Ti2ZrNi4Si4 (Immm)
functional: DFT-r2SCAN
volume of the conventional unit cell: 289.9 Å³
number of atoms in the cell: 22

In2CO (P3m1)
functional: optB88-vdW
volume of the conventional unit cell (Z = 1): 69.57 Å³

Co2Pd5Pt (I4/mmm)
functional: PET-OMat-S (machine-learned potential)
volume of the conventional unit cell (16 atoms): 230.7 Å³

Mn3GaC (Pm-3m)
functional: DFT-r2SCAN
volume of the conventional unit cell (Z = 1): 62.95 Å³
volume per atom: 12.59 Å³

GaScO3 (C2/m)
functional: DFT-PBEsol
volume of the conventional unit cell: 235.7 Å³
number of formula units Z: 4

Ti2SeS (P-6m2)
functional: DFT-PBE
volume of the conventional unit cell: 64.07 Å³
number of atoms in the cell: 4

ScSnInC2 (P-4m2)
functional: DFT-PBE
volume of the conventional unit cell: 104.5 Å³
number of formula units Z: 1
volume per atom: 20.91 Å³

TaNbO2Cl4 (P-1)
functional: r²SCAN+rVV10
volume of the conventional unit cell: 319.0 Å³
number of formula units Z: 2

Ti6AuSb (Pm-3)
functional: DFT-r2SCAN
volume of the conventional unit cell (Z = 1): 135.9 Å³

ScAlGa (Cmcm)
functional: PET-OMat-S (machine-learned potential)
volume of the conventional unit cell: 221.3 Å³
number of formula units Z: 4

RbCdBr3 (Pm-3m)
functional: r²SCAN+rVV10
volume of the conventional unit cell: 162.9 Å³
number of atoms in the cell: 5

type-II clathrate Na3Si17
functional: DFT-HSE06
volume of the conventional unit cell (160 atoms): 3178 Å³